First-principles data

Calculations on the 121Sb Mössbauer spectrum of lanthanum bismuth antimonide La6BiSb5 (C2/m) with r2SCAN+rVV10 yield a site-averaged isomer shift δ_IS (rel. to InSb) of 1.06 mm/s.